First-principles data

Compound & Symmetry & Theory & Result \\
\hline
Ca$_2$NCl & R$\bar{3}$m & r2SCAN & electron Frohlich coupling 1.96; electron polaron binding 108 meV; electron polaron mass 0.90 m_e; mean longitudinal polar phonon 53 meV \\
strontium calcium tin oxide (Sr$_3$CaSn$_4$O$_{12}$) & Pm & r2SCAN & electron Frohlich coupling 1.79; electron polaron binding 111 meV; electron polaron mass 0.53 m_e; hole Frohlich coupling 4.54; hole polaron binding 296 meV; hole polaron mass 8.0 m_e \\
La$_2$CF$_2$ & P$\bar{3}$m1 & r2SCAN & electron Frohlich coupling 1.95; electron polaron binding 108 meV; electron polaron mass 1.1 m_e; hole Frohlich coupling 4.90; hole polaron binding 284 meV; mean longitudinal polar phonon 54 meV \\
zinc palladium fluoride (ZnPdF$_6$) & R$\bar{3}$ & r2SCAN & electron Frohlich coupling 4.33; electron polaron binding 216 meV; hole Frohlich coupling 4.01; hole polaron binding 199 meV; hole polaron mass 9.3 m_e; mean longitudinal polar phonon 47 meV \\
C$_{12}$H$_{12}$Br$_2$CdN$_2$O$_2$ & P$\bar{1}$ & r2SCAN+rVV10 and r2SCAN & electron Frohlich coupling 3.60; electron polaron binding 83 meV; electron polaron mass 4.8 m_e; hole Frohlich coupling 5.24; hole polaron binding 124 meV; mean longitudinal polar phonon 22 meV \\
potassium antimonide (KSb) & P2$_1$/c & r2SCAN+rVV10 and r2SCAN & electron Frohlich coupling 0.893; electron polaron binding 13 meV; electron polaron mass 0.53 m_e; hole Frohlich coupling 1.73; hole polaron binding 25 meV; hole polaron mass 2.1 m_e \\
LaInS3 & Pnma & r2SCAN & electron Frohlich coupling 1.30; electron polaron binding 45 meV; electron polaron mass 0.73 m_e; hole Frohlich coupling 2.06; hole polaron binding 72 meV \\
Al$_2$Se$_2$S & Imm2 & r2SCAN+rVV10 and r2SCAN & electron Frohlich coupling 0.756; electron polaron binding 33 meV; electron polaron mass 0.44 m_e; hole Frohlich coupling 1.45; hole polaron binding 66 meV; hole polaron mass 1.8 m_e \\